DFT results

monoclinic RhF₄ (P2₁/c, #14) by r2SCAN+rVV10 → 50 K vibrational entropy 9.0 J/(mol K), 100 K vibrational entropy 30.5 J/(mol K), 200 K vibrational entropy 74.5 J/(mol K), 298 K vibrational entropy 111.0 J/(mol K), 600 K vibrational entropy 187.5 J/(mol K), 1000 K vibrational entropy 248.5 J/(mol K)
monoclinic Li₄ZnRuO₆ (C2, #5) by DFT (r2SCAN) → energy above hull (E_hull) 32 meV per atom, E_coh 4.31 eV per atom, Fermi-level density of states 0.23 per eV per atom, γ_bare 6.4 mJ/(mol K²), density 4.52 g/cm3
GeAsSe glass (atomic ratio Ge:As:Se = 13:31:56) by r2SCAN+rVV10 (remark: a learned potential made the glass) → vibrational entropy at 300 K 4.85 k_B per atom, zero-point vibrational energy (ZPVE) 27.6 meV per atom
tetragonal Fe₃Rh₁₂Cu (P4/mmm, #123) by DFT (r2SCAN) → energy above hull (E_hull) 43 meV per atom, E_coh 5.26 eV per atom, Fermi-level density of states 0.88 per eV per atom, γ_bare 33.1 mJ/(mol K²), density 11.33 g/cm3
triclinic SrLa₈Zr₇N₁₆ (P1̄, #2) by a learned potential, harmonic, at constant volume, without any electrons' part, on a structure that the potential relaxed and DFT didn't → lattice specific heat C_v at 298 K (harmonic phonons, ML potential) 666 J/(mol K)
monoclinic AuAlS₂ (C2, #5) by PET-OMAD-S (machine-learned potential) → softest optical mode frequency at q = 0 (negative if unstable) 45.29 cm-1, directionally averaged linear coefficient of thermal expansion (CTE) at 300 K 10.66 ppm/K, Grüneisen constant γ at 300 K 0.579, Cp (300 K) 88.36 J/(mol K), absolute entropy at 298.15 K 127.24 J/(mol K)
cubic LaSnB₁₂ (Fm3̄m, #225) by DFT (r2SCAN) → energy above hull (E_hull) 115 meV per atom, E_coh 6.02 eV per atom, Fermi-level density of states 0.08 per eV per atom, γ_bare 2.8 mJ/(mol K²), density 4.43 g/cm3, ΔH_f (incl. SOC) -0.197 eV per atom
monoclinic AgInW₂O₈ (P2/c, #13) by DFT (r2SCAN) → 50 K vibrational entropy 26 J/(mol K), 100 K vibrational entropy 79 J/(mol K), 200 K vibrational entropy 180 J/(mol K), 298 K vibrational entropy 262 J/(mol K), 600 K vibrational entropy 439 J/(mol K), 1000 K vibrational entropy 583 J/(mol K)
trigonal CoPt (P3̄m1, #164), -0.5% (0001) biaxial strain by PBEsol+DMFT → Sommerfeld constant 43.12 mJ/(mol K²)
low-temperature monoclinic BaBiO₃ (P2₁/c, #14) by DFT (r2SCAN) → 50 K vibrational entropy 19.5 J/(mol K), 100 K vibrational entropy 54.0 J/(mol K), 200 K vibrational entropy 111.0 J/(mol K), 298 K vibrational entropy 153.0 J/(mol K), 600 K vibrational entropy 234.0 J/(mol K), 1000 K vibrational entropy 296.5 J/(mol K)
orthorhombic Sc₆Cu₅Si (Cmmm, #65) by DFT (r2SCAN) → energy above hull (E_hull) 30 meV per atom, E_coh 4.38 eV per atom, Fermi-level density of states 0.58 per eV per atom, γ_bare 16.4 mJ/(mol K²), density 4.99 g/cm3
KZn2(BO3)Cl2 (R32) by DFT (r2SCAN) → 50 K vibrational entropy 35.1 J/(mol K), 100 K vibrational entropy 92.7 J/(mol K), 200 K vibrational entropy 182.7 J/(mol K), 298 K vibrational entropy 247.5 J/(mol K), 600 K vibrational entropy 379.8 J/(mol K), 1000 K vibrational entropy 487.8 J/(mol K)
NbW3 (Fm-3m), (110) surface, 6.7 Å film by PBEsol+DMFT → Sommerfeld constant 12.240 mJ/(mol K²)
LaNi5In7 (Imm2) by DFT (r2SCAN) → energy above hull (E_hull) 109 meV per atom, E_coh 3.61 eV per atom, Fermi-level density of states 0.53 per eV per atom, γ_bare 16.1 mJ/(mol K²), density 8.78 g/cm3
rhombohedral MgSiO₃ (R32, #155) by PET-OMAD-S (machine-learned potential) → absolute entropy at 298.15 K 55.05 J/(mol K); vs experiment: MgSiO3 (phase not stated): standard entropy 16.2 cal/(mol K) (298 K)
K3Cu3As2 (R-3m) by DFT (PBEsol) → absolute entropy at 298.15 K 330.64 J/(mol K)
Co2Pt2Cu3 (C2/m), +0.75% biaxial strain in the (001) plane by PBEsol+DMFT → Sommerfeld constant 150.50 mJ/(mol K²)
monoclinic Ca₃Si₂N₂ (P2₁/m, #11) by DFT (r2SCAN) → energy above hull (E_hull) 87 meV per atom, E_coh 4.57 eV per atom, Fermi-level density of states 0.14 per eV per atom, γ_bare 2.24 mJ/(mol K²), density 2.62 g/cm3
tetragonal TiMnGa₂ (P4/mmm, #123) by DFT (r2SCAN) → energy above hull (E_hull) 0.0 meV per atom, E_coh 3.80 eV per atom, Fermi-level density of states 0.52 per eV per atom, γ_bare 4.92 mJ/(mol K²), density 6.75 g/cm3
K2SnNbO6 (Fm-3m) by DFT (r2SCAN) → softest optical mode frequency at q = 0 (negative if unstable) 160.0 cm-1, directionally averaged linear coefficient of thermal expansion (CTE) at 300 K 6.261 ppm/K, Grüneisen constant γ at 300 K 1.183, Cp (300 K) 209.7 J/(mol K), absolute entropy at 298.15 K 219.1 J/(mol K)
monoclinic PdPtSb₄ (P2₁/c, #14) by DFT (r2SCAN) → energy above hull (E_hull) 3 meV per atom, E_coh 3.76 eV per atom, Fermi-level density of states 0.20 per eV per atom, γ_bare 2.76 mJ/(mol K²), density 9.47 g/cm3, ΔH_f (incl. SOC) -0.427 eV per atom
orthorhombic SrSbS₃ (Pnma, #62) by DFT (r2SCAN) → energy above hull (E_hull) 68 meV per atom, E_coh 3.76 eV per atom, Fermi-level density of states 0.25 per eV per atom, γ_bare 2.95 mJ/(mol K²), density 4.35 g/cm3, ΔH_f (incl. SOC) -1.112 eV per atom
Ba2Pd4InAs3 (P-4m2) by DFT (r2SCAN) → energy above hull (E_hull) 74 meV per atom, E_coh 3.94 eV per atom, Fermi-level density of states 0.60 per eV per atom, γ_bare 14.2 mJ/(mol K²), density 7.92 g/cm3
orthorhombic Mn₄GeAs₃ (Pmm2, #25) by DFT (r2SCAN) → energy above hull (E_hull) 12 meV per atom, E_coh 3.54 eV per atom, Fermi-level density of states 0.40 per eV per atom, γ_bare 7.60 mJ/(mol K²), density 6.29 g/cm3